Task: estimate the r2SCAN+rVV10 result for a Si2N2O (100)/TiAl (101) junction (remark: this method missed its lab check).
Answer: film's static dielectric constant along the surface normal 5.45

Q: What does r2SCAN+rVV10 give for PbLu2Se4 (#62)?
A: The mh* along c is 0.55 m_0, the effective hole mass parallel to a is 1.3 m_0 and the hole eff. mass (b direction) is 1.5 m_0.

Task: estimate the SCAN+rVV10 result for BiNbO4 (I41/a) (remark: doubtful: it includes the strain energy of another functional's geometry).
Answer: formation enthalpy -2.32 eV per atom

Task: estimate the r2SCAN with HSE06 band edges result for ScCo on Si(001) (remark: this method failed its lab check).
Answer: electron barrier height 0.18 eV and hole barrier height 0.94 eV

Q: What does r2SCAN give for Hf3Ni2Cu3 (#189)?
A: The rigidity modulus is 53.6 GPa, the elastic modulus is 143 GPa, the lateral contraction ratio ν is 0.34, the D_calc is 11.4 g cm⁻³, the bulk modulus B is 147 GPa and the universal elastic anisotropy index is 0.13.

Task: estimate the r2SCAN result for Si (#11).
Answer: wavenumber of the lowest-lying optical phonon at the Brillouin zone centre (negative if imaginary) 90.80 cm^-1

Task: estimate the r2SCAN result for V5Cr4Fe (#123).
Answer: rigidity modulus 72.7 GPa, elastic modulus 185 GPa, lateral contraction ratio ν 0.27, D_calc 6.78 g cm⁻³, bulk modulus B 135 GPa and universal elastic anisotropy index 0.69

Task: estimate the r2SCAN+U result for Sc2CrVO6 (R3) (at 600 K).
Answer: lattice heat conductivity 6.6 W/(m K), lattice contribution to thermal conductivity in the isotopically pure limit 6.6 W/(m K), κL at 100 nm grain size 5.2 W/(m K), thermal diffusivity α (lattice only) 1.8 mm²/s, isochoric heat capacity per unit volume 3.58 MJ/(m³ K) and heat-capacity-weighted anharmonic linewidth (% of frequency) 2.9

Q: What does r2SCAN+rVV10 give for KVS3 (P21/m)?
A: The electric field gradient Vzz at K is 0.92 ×10²¹ V/m², the asymmetry parameter of the electric field gradient at K is 0.76, the magnitude of the K quadrupole coupling constant is 1.34 MHz, the max. NQR freq. (K) is 0.731 MHz, the electric field gradient Vzz at V is -1.37 ×10²¹ V/m² and the asymmetry parameter of the electric field gradient at V is 0.98.

Task: estimate the r2SCAN result for Cu2BeSiSe4 (I-4).
Answer: bulk modulus B 76 GPa

Q: What does r2SCAN give for BaAg2GeS4 (#23)?
A: The energy above the convex hull is 0.0 meV/atom, the cohesive energy is 3.87 eV per atom and the D_calc is 4.81 g cm⁻³.
As measured, BaAg2GeS4 (tetragonal, I-42m) has a density of 4.898 g/cm³ (calculated from X-ray cell).

Task: estimate the r2SCAN with HSE06 band edges result for YSb on GaSb(110) (remark: this method failed a lab check: a barrier's change between two contacts on one III–V crystal; this method failed a lab check: a barrier's change between two nitrides or other such compounds on Si or Ge).
Answer: electron barrier height 0.456 eV and hole barrier height 0.0810 eV

Q: What does r2SCAN+U give for CoSbF5 (#15)?
A: The splitting between the top valence band and the next same-spin band is 0.09 eV.

Task: estimate the r2SCAN result for a substitutional La impurity at the Zr site in ZrO2 glass (averaged over sites) (remark: the same calculation in HSE06 failed its lab check; a learned potential made the glass).
Answer: trap level Et − Ev (1-/0) 0.36 eV

Q: What does r2SCAN give for Sr2Zn3In5 (#72)?
A: The unscreened plasma frequency is 5.01 eV, the rms Fermi velocity ⟨v_F²⟩^(1/2) is 8.58 ×10⁵ m/s, the ρλ is 17.6 ×10⁻¹⁶ Ω m², the minimum plasma energy ħω_p is 4.79 eV, the max. plasma freq. is 5.16 eV and the resistivity × MFP along the best axis is 17.2 ×10⁻¹⁶ Ω m².

Task: estimate the r2SCAN result for orthorhombic As2O5 (T = 600 K).
Answer: frequency at 50% cumulative lattice thermal conductivity for 100 nm grains 99 cm^-1 and frequency at 90% cumulative lattice thermal conductivity for 100 nm grains 278 cm^-1

Task: estimate the r2SCAN+rVV10 result for CsTl2AgCl4 (Cmcm).
Answer: energy above the convex hull 39 meV/atom, cohesive energy 3.07 eV per atom, D_calc 5.08 g cm⁻³ and formation enthalpy with spin-orbit coupling -1.283 eV per atom

Task: estimate the a learned potential result for amorphous Ge23Sb17Te60.
Answer: mass density ρm 5.720 g cm⁻³, total atom concentration 30.224 atoms/nm³ and mean coordination number ⟨r⟩ 3.042

Q: What does N12-SX give for SnZnSi2O6 (#146)?
A: The calculated E_gap is 3.82 eV.

Q: What does r2SCAN give for Ti2Nb5Mo4 (#12)?
A: The perceptual lightness L* is 82, the a* (CIELAB colour) is 0.00, the b* (CIELAB color) is 3 and the chroma C* is 3.

Task: estimate the r2SCAN result for SrIn2Al2 (#139).
Answer: bulk modulus B 50 GPa

Q: What does r2SCAN+rVV10 give for HgZn2Cl6 (C2/c)?
A: The electric field gradient Vzz at Zn is -1.55 ×10²¹ V/m², the asymmetry parameter of the electric field gradient at Zn is 0.94, the magnitude of the Zn quadrupole coupling constant is 4.56 MHz and the max. NQR freq. (Zn) is 1.22 MHz.

Task: estimate the PBEsol result for AuCuBrI (#156) (remark: without LO-TO splitting).
Answer: highest Γ-point phonon frequency 178 cm^-1

Task: estimate the r2SCAN result for Pa5Zr (#12).
Answer: average Bader volume per Pa atom 25.2 Å³ and average Bader volume per Zr atom 19.2 Å³